DFT-r2SCAN gives the (321) surface of RbAu [Pm-3m] a surface ionization energy of 2.94 eV. r2SCAN with HSE06 band edges gives a Ti vacancy (V(Ti)) in Al2 Mg1 O6 Ti1 [R3] a zero phonon line (electron capture at charge -3) of 1.85 eV, a relaxation energy (electron capture at charge -3) of 1.18 eV, a mean phonon energy (electron capture at charge -3) of 70 meV, a lower bound on the Huang Rhys factor (electron capture at charge -3) of 16.9 and a classical barrier to nonradiative capture (electron capture at charge -3) of 0.10 eV. r2SCAN+rVV10 predicts that the (010) surface of Be2 Po1 Te1 [Pna2_1] has a surface energy of 0.48 J/m². r2SCAN with hybrid band edges gives the Ca0.7Y0.3O1.15–4H-SiC interface (remark: a learned potential made the glass) a hole barrier of 2.99 eV.